DFT results

Ba2Cr4GeSe10 (P-1)
functional: r2SCAN+rVV10
volume of the unit cell (Z = 2): 823.1 Å³

Ta5NbCN2 (P3m1)
functional: r2SCAN
volume of the unit cell: 122.0 Å³
number of formula units Z: 1

LaBiTe (P4/nmm)
functional: r2SCAN+rVV10
volume of the unit cell (6 atoms): 195.7 Å³

ZrIrP (P63mc)
functional: r2SCAN
volume of the unit cell: 101.0 Å³
number of atoms in the cell: 6
volume per atom: 16.83 Å³

ScHfN (P-6m2)
functional: PBEsol
volume of the unit cell: 90.25 Å³
number of formula units Z: 2

CaB6O4N4 (C2/c)
functional: HSE06
volume of the unit cell (60 atoms): 603.0 Å³
volume per atom: 10.05 Å³

stannite-type Cu2CdSiTe4
functional: PBEsol
volume of the unit cell (Z = 2): 436.3 Å³

PbTiO3 (R3m)
functional: MACE-MPA-0 (machine-learned potential)
volume of the unit cell (hexagonal axes, 15 atoms): 195.3 Å³

Pb2Zn2SSe3 (Cm)
functional: SCAN+rVV10
volume of the unit cell: 386.4 Å³
number of formula units Z: 2

K3SbS2F4 (P1)
functional: r2SCAN+rVV10
volume of the unit cell (20 atoms): 428.6 Å³

K4Li4Mo3Se7 (Fm-3m)
functional: r2SCAN
volume of the unit cell: 3432 Å³
number of formula units Z: 8

Cu2CdGeSe3S (Cm)
functional: r2SCAN
volume of the unit cell: 355.4 Å³
number of atoms in the cell: 16